Q: What does r²SCAN give for rhombohedral BiAlO₃ in R3m, #160?
A: The Pugh ratio (K/G) is 1.99, the longitudinal wave velocity is 5.11 km/s, the shear-wave speed cs is 2.80 km/s, the Debye sound velocity vD is 3.13 km/s, the Debye temperature TD is 416 K and the minimum lattice thermal conductivity is 1.2 W/m·K.

Task: estimate the PBEsol result for Fe8Pt6CoPd in P-1.
Answer: magnetic moment per atom 1.6 μ_B/atom

Q: What does HSE06 give for N on O's site next to a vacancy of Zn in InGaZnO4 in P2/m (an ordered alloy) (remark: N_O–v_Zn(+3) can rearrange into a lower defect; the host may rearrange around N_O–v_Zn(+3); N_O–v_Zn can rearrange into a lower defect; N_O(+4) may not be converged)?
A: The Eb (N_O•••• + V_Zn′ -> (N_O–V_Zn)•••, isolated defects minus complex) is 5.08 eV.

Q: What does r²SCAN give for hexagonal Pt₃In₂ in P6₃/mmc, #194 (-1% uniaxial strain along [1-100]) (remark: doubtful)?
A: The DOS near EF (about ±0.4 eV) is 0.208 states/eV per atom.

Task: estimate the r²SCAN result for Ti2CuIn in P4/mmm.
Answer: average volume per atom 17 A^3/atom

Task: estimate the r²SCAN result for tetragonal MgHgSi₂P₄ in I4̄, #82.
Answer: constant-volume specific heat capacity at 298 K 0.414 J/(g K)

Task: estimate the HSE06 result for orthorhombic LiGe₂N₃ in Cmc2₁, #36.
Answer: heat of formation -0.4 eV atom⁻¹

Task: estimate the BLYP result for D03 Cu₃Al (+0.75% uniaxial strain along [111]).
Answer: frequency of the lowest Γ-point optical mode (negative values denote imaginary frequencies) 127.2 cm-1

Task: estimate the r²SCAN result for Mg7InSn2 in I4/mmm.
Answer: average Bader volume of Mg 9.2 Å³, average Bader volume of In 58.6 Å³ and average Bader volume of Sn 60.3 Å³

Task: estimate the mBEEF result for the (110) surface of KSrRhH6 in F-43m (8.1 Å film).
Answer: surface ionization energy 5.4 eV

Task: estimate the r2SCAN+rVV10 and r2SCAN result for monoclinic Sn₂Se₃S in Pm, #6 (remark: signs depend on the cell's orientation).
Answer: piezoelectric modulus d11 -1.0 pC/N, piezoelectric modulus d12 0.1 pC/N, piezoelectric modulus d13 0.1 pC/N, piezoelectric modulus d15 0.4 pC/N, piezoelectric modulus d24 -1.9 pC/N and piezoelectric modulus d26 -2.0 pC/N

Q: What does r2SCAN+U give for trigonal SrZnCoF₆ in P3̄1c, #163 (at 300 K)?
A: The lattice thermal conductivity κL in the a direction is 3.6 W/m·K, the lattice thermal conductivity along the b axis is 3.6 W/m·K and the κph ∥ c is 2.9 W/m·K.

Q: What does r²SCAN give for the tetragonal Fe₇CoRh₆(112) surface in P4/mmm, #123?
A: The work function is 4.5 eV.

Task: estimate the HSE06 result for hexagonal TiPtIn in P6₃/mmc, #194.
Answer: DOS near EF (about ±0.2 eV) 0.440 states/eV per atom, GH 33.35 GPa, Young's modulus (Voigt–Reuss–Hill average) 93.54 GPa, c11 252.5 GPa, c12 165.1 GPa and c13 86.94 GPa

Q: What does PBEsol give for rhombohedral PdPt₂Bi₂ in R3̄m, #166 (-2% biaxial strain in the (0001) plane)?
A: The frequency of the lowest Γ-point optical mode (negative values denote imaginary frequencies) is 84.62 cm-1.

Q: What does r2SCAN+U give for monoclinic KV(SO₄)₂ in C2/m, #12?
A: The K phonon band center is 106 cm-1, the V phonon band center is 297 cm-1, the S phonon band center is 684 cm-1 and the O phonon band center is 512 cm-1.